First-principles data

compound; space group; system; method; remark; result
YPt₄Zn₂Al; R3̄m; -; DFT (r2SCAN); -; "hyperbolic spectral bandwidth Δ(ħω) 0.00 eV; mean imaginary dielectric constant ε₂ due to interband transitions at wavelengths of 800 to 2500 nm 41"
Bi₆NpO₁₂; R3̄; -; r2SCAN+rVV10; -; "phonon MFP at 50% of cumulative κ_L at 300 K from the Boltzmann transport equation with r2SCAN 26.5 nm; relative weight of four-phonon processes in the scattering of heat-conducting phonons at 300 K (r2SCAN Boltzmann transport) 11.0 %"
Y4Rh3Ag; P4/mmm; -; DFT (r2SCAN); -; "elastic constant C11 142 GPa; elastic constant C12 91.0 GPa; elastic constant C13 70.1 GPa; elastic constant C33 151 GPa; elastic constant C44 35.0 GPa; elastic constant C66 30.8 GPa"
ZrTiMn₂Co₂Ga₂; P4̄m2; 1 + 1 superlattice; DFT (r2SCAN); -; total magnetic moment per atom 1.10 μB/atom
AlSiS; R3̄m; at 1 GPa; r2SCAN+D3(BJ); without LO-TO splitting; top zone-centre optical mode 536 cm-1
LaAg₃Al; I4mm; -; DFT (r2SCAN); -; "real dielectric function ε_1(633 nm) -11; ε_2 at 633 nm 13"
MgGa₂Se₄ (magnesium gallium selenide); P4̄2m; -; LAK; -; E_form -0.93 eV atom⁻¹
ScZr₉Al₂; P4/mmm; -; DFT (r2SCAN); -; "hyperbolic spectral bandwidth Δ(ħω) 0.00 eV; mean imaginary dielectric constant ε₂ due to interband transitions at wavelengths of 800 to 2500 nm 56"
SrCa5Sb4; C2/m; -; r2SCAN+rVV10; -; elastic constant C46 -2.4 GPa
ScHf₄Ti; C2; -; DFT (r2SCAN); -; "absolute value of the nuclear quadrupole coupling constant of titanium 15.3 MHz; frequency of the uppermost Ti NQR line 3.20 MHz"
Mn2Rh9Zn; P4/mmm; -; DFT (r2SCAN); -; cell volume per atom 13.7 Å3/atom
Sc2InAl; P4/mmm; -; DFT (r2SCAN); -; "Néel temperature T_N 149 K; MFA critical temperature T_c 226 K; paramagnetic Curie–Weiss temperature 162 K; energy span of the magnon dispersion 556 meV"
ScPd5As; P4/mmm; Si substituting for As, 1 in 4; r2SCAN-L; -; N(E) within ~0.4 eV of E_F 0.233 states/eV per atom
Ni₂Co₃Te₃O₁₆; Cm; -; r2SCAN+U; -; "first-neighbor distance r(Co–O) 1.86 Å; first-neighbor distance r(Te–O) 1.87 Å; first-neighbor distance r(Ni–O) 2.01 Å"
K₃LaSc₂Te₆; C2/m; -; r2SCAN+rVV10; -; "n(Te 5s) per atom summed over filled states 1.8; occupied Te 5s band centre relative to the VBM -10.16 eV; n(Te 5p) per atom summed over filled states 4.9; occupied Te 5p band centre relative to the VBM -1.75 eV"
SrMg₂InSi; I4mm; -; DFT (r2SCAN); metallic, and in good metals electrons carry most of the heat; "ratio of bulk to shear moduli (K/G) 1.29; longitudinal speed of sound 5.10 km s⁻¹; transverse speed of sound 3.15 km s⁻¹; average sound velocity 3.47 km s⁻¹; Debye temperature 353 K; κ_min 0.74 W/(m K)"